| crystal | symmetry | theory | cell volume [Å³] | number of atoms in the cell |
|---|---|---|---|---|
| Ce3Pd3Bi4 | No. 220 | vdW-DF3-opt2 | 993.6 | 40 |